Simulation summary

According to r2SCAN meta-GGA, tetragonal ThOS (space group P4/nmm) has a S 3p PDOS per atom integrated over occupied states of 4.6 and a mean energy of the filled sulfur 3p states measured from the valence band edge of -1.83 eV.

At the r2SCAN meta-GGA level, tetragonal Nb3Al2 (space group P4/mbm) shows a Nb 4d PDOS per atom integrated over occupied states of 4.3, a normalized first moment of the occupied Nb 4d projected density of states about E_F of -1.74 eV, an Al 3p PDOS per atom integrated over occupied states of 2.2 and a normalized first moment of the occupied Al 3p projected density of states about E_F of -2.52 eV.

According to r2SCAN meta-GGA, monoclinic W4Mo3 (space group C2/m) has a W 5d PDOS per atom integrated over occupied states of 4.9, a normalized first moment of the occupied W 5d projected density of states about E_F of -3.17 eV, a Mo 4d PDOS per atom integrated over occupied states of 5.2 and a normalized first moment of the occupied Mo 4d projected density of states about E_F of -3.09 eV.

According to r2SCAN meta-GGA, rhombohedral Ti4C3 (space group R-3m) has a Ti 3d PDOS per atom integrated over occupied states of 2.8, a normalized first moment of the occupied Ti 3d projected density of states about E_F of -2.57 eV, a C 2p PDOS per atom integrated over occupied states of 3.4 and a normalized first moment of the occupied C 2p projected density of states about E_F of -3.25 eV.